- Cs2HfWB2O9 [P212121]: r²SCAN, of the electrons alone, at long wavelengths n_max − n_min 0.014, index of refraction (n) 1.658
- GeSiS4 [I-4]: r²SCANh, of the electrons alone, at long wavelengths n_max − n_min 0.032, index of refraction (n) 2.214
- Ca3Al2Si3O12 [Ia-3d]: r²SCANh, of the electrons alone, at long wavelengths n_max − n_min 0.000, index of refraction (n) 1.725; vs measured: refractive index = 1.734 (grossular garnet, at 589 nm)